Computed values

## glassy Fe64Si20B16
r2SCAN meta-GGA results
remark: a learned potential made the glass
harmonic heat capacity (100 K): 0.240 J/(g K)
harmonic heat capacity (150 K): 0.350 J/(g K)
harmonic heat capacity (200 K): 0.419 J/(g K)
harmonic heat capacity (250 K): 0.463 J/(g K)
harmonic heat capacity (300 K): 0.492 J/(g K)
harmonic heat capacity (400 K): 0.526 J/(g K)

## Al4IrCoY2 (Amm2)
r2SCAN meta-GGA results
elastic constant (C11): 162 GPa
elastic constant (C12): 93.4 GPa
elastic constant (C13): 63.3 GPa
elastic constant (C22): 186 GPa
elastic constant (C23): 65.6 GPa
elastic constant (C33): 127 GPa